compound	symmetry	functional	band gap of a free layer in HSE06 [eV]
Cu3Ga7Al4(NH3)4Te2Se16	C2	HSE06	1.11